DFT results

Compound  Space group  Case  Method  Remark  Result
C12H12N2O3  P-1  -  r2SCAN+rVV10  -  band-gap shift per unit pressure -98.3 meV/GPa; calculated band gap volume deformation potential 1.38 eV; calculated rate of change of the minimum vertical gap with the natural logarithm of volume 1.31 eV; bulk modulus 14.0 GPa
Ba2CuAgAs2  P-6m2  -  r2SCAN+rVV10  -  energy offset between the first and second valence bands 0.00 eV
LaNi2Si2N  I4/mmm  -  r²SCAN  -  wavelength of the dip in R(λ) 580 nm; minimum reflectance of the dip 32 %
HfZrCo2Zn  Imm2  -  r²SCAN  -  calculated E_gap 0.00 eV
Mn4GeS8  R-3m  -  r²SCAN  -  bulk modulus B 47 GPa
La2AgIn  Fm-3m  -  r²SCAN  -  wavelength of the dip in R(λ) 630 nm; minimum reflectance of the dip 53 %
La4CoInTe  Cmcm  -  r²SCAN  -  DOS at the Fermi level 0.69 per eV per atom
Na5UO6  C2/m  -  r²SCAN  -  magnetic moment per atom 0.08 μ_B/atom
Ag2InGaO4  P-3m1  substitutional N on the O site, Wyckoff 2d, x = 1/3, y = 2/3, z = 0.42  HSE06  further charges may be stable  transition level ε(0/-) measured from the VBM 0.74 eV; transition level ε(0/-) measured down from the CBM 1.01 eV
KBaPtInTe4  I4/mcm  -  r2SCANh  -  atomic volume 33.0 Å^3/atom
cubic SrMg(110) deposited on cubic ZnS(110)  -  -  r2SCAN+rVV10  -  minimum distance across the interface d_min 2.51 Å; interface dipole -1.97 eV
La3Ga3Al2  Cmcm  -  r²SCAN  -  unscreened Drude plasma energy 2.23 eV; smallest eigenvalue of the unscreened plasma frequency tensor 1.87 eV; lowest plasmon energy 12.68 eV; opaque-surface solar absorptance α_sol 46 %; visible light transmittance of a 10 nm film 26 %; hyperbolic bandwidth 0.00 eV
PtSe  P42/mmc  -  HSE06  -  calculated smallest direct band-gap energy Eg,dir 1.26 eV; calculated E_gap with SO coupling 1.07 eV
MgxZn1−xO (x = 0.25)–ZnO heterointerface, coherently strained to (0001)-oriented Cd0.25Zn0.75O  -  -  HSE06 + SOC  this method failed a lab check: barrier for holes  barrier height for holes going from Mg0.25Zn0.75O to ZnO -0.192 eV
Ba3V2S8  R-3m  CB electrons  r2SCAN + SOC  The undoped crystal's own electrons and holes change the coefficient by 10 μV/K or more up to 10¹⁸ per cm³ at 900 K, and the second set's often at heavier doping and lower temperature too. Those values hang on the gap, and on giving electrons and holes the same relaxation time. r2SCAN usually makes a gap too narrow. HSE06 gives these bands a gap of 2.12 eV  peak τ-scaled power factor σS²/τ at 300 K 14 ×10¹⁰ W/(m K² s); peak τ-scaled power factor σS²/τ at 600 K 16 ×10¹⁰ W/(m K² s); peak τ-scaled power factor σS²/τ at 900 K 16 ×10¹⁰ W/(m K² s)
BaGe  Cmcm  -  r2SCAN + SOC  The undoped crystal's own electrons and holes change the coefficient by 10 μV/K or more up to 10²⁰ per cm³ at 300 K, up to 10²¹ at 600 K and up to 10²¹ at 900 K, and the second set's often at heavier doping and lower temperature too. Those values, of which some even have their sign reversed, hang on the overlap, and on giving electrons and holes the same relaxation time. r2SCAN can close a real gap. HSE06 gives these bands no gap  Seebeck tensor component Scc at 300 K without doping -4 uV/K; Seebeck tensor component Scc at 600 K without doping -5 uV/K; Seebeck tensor component Scc at 900 K without doping -8 uV/K